TiMoB4 (Immm) by r²SCAN => resistivity times mean free path along worst axis 10.6 ×10⁻¹⁶ Ω m²